Computed values

| Formula | Symmetry | Theory | Result |
|---|---|---|---|
| tetragonal KLiTe | P4/nmm, #129 | r2SCAN+rVV10 | mean Bader charge on potassium atoms 0.78 e; mean Bader charge on lithium atoms 0.88 e; mean Bader charge on tellurium atoms -1.65 e |
| tetragonal Ta3V2Ru | P4/mmm, #123 | r²SCAN | mean Bader charge on tantalum atoms 0.22 e; mean Bader charge on vanadium atoms 0.31 e; mean Bader charge on ruthenium atoms -1.29 e |
| Cu6GaGe | Pmm2 | r²SCAN | mean Bader charge on copper atoms -0.02 e; mean Bader charge on gallium atoms 0.22 e; mean Bader charge on germanium atoms -0.09 e |
| orthorhombic SrCaCdBi2 | Cmc2_1, #36 | r2SCAN+rVV10 | mean Bader charge on strontium atoms 1.37 e; mean Bader charge on calcium atoms 1.41 e; mean Bader charge on cadmium atoms 0.03 e; mean Bader charge on bismuth atoms -1.41 e |